DFT (r2SCAN) gives the Li-Ni-Al compound LiNi4Al3 [P4/mmm] a ρλ along the worst axis of 8.93 ×10⁻¹⁶ Ω m².

DFT (r2SCAN) gives the Ca-Mg-Cu compound Ca3Mg2Cu [Cmcm] a ρλ along the worst axis of 23.5 ×10⁻¹⁶ Ω m² and a current spin polarization of 7 %.

DFT (r2SCAN) gives the yttrium chromium carbide Y3CrC3 [Cmcm] a ρλ along the worst axis of 59.9 ×10⁻¹⁶ Ω m² and a current spin polarization of 18 %.

DFT (r2SCAN) gives Y8Ru3Pt2 [Cmmm] a ρλ along the worst axis of 28.8 ×10⁻¹⁶ Ω m².

DFT (r2SCAN) predicts that Sr3LaAl3TaO12 [Amm2] has a ρλ along the worst axis of 58.1 ×10⁻¹⁶ Ω m² and a current spin polarization of -96 %.

DFT (r2SCAN) predicts that the V-Fe-Co compound V2Fe3Co4 [C2/m] has a ρλ along the worst axis of 14.3 ×10⁻¹⁶ Ω m² and a current spin polarization of -2 %.

DFT (r2SCAN) predicts that Ba3Sr2In3 [Immm] has a ρλ along the worst axis of 164 ×10⁻¹⁶ Ω m².

DFT (r2SCAN) gives the Ba-Mg-Au compound BaMg10Au2 [Fmmm] a ρλ along the worst axis of 22.5 ×10⁻¹⁶ Ω m².

DFT (r2SCAN) predicts that GdMgIn [P-62m] has a ρλ along the worst axis of 187 ×10⁻¹⁶ Ω m².

DFT (r2SCAN) predicts that the Ce-Au-Sn compound CeAuSn [P6_3/mmc] has a ρλ along the worst axis of 117 ×10⁻¹⁶ Ω m².

DFT (r2SCAN) predicts that Y6CN2S3 [C2/m] has a ρλ along the worst axis of 25.7 ×10⁻¹⁶ Ω m².

DFT (r2SCAN) predicts that the yttrium gold aluminum silicide YAu2Al4Si [P4/nmm] has a ρλ along the worst axis of 24.5 ×10⁻¹⁶ Ω m².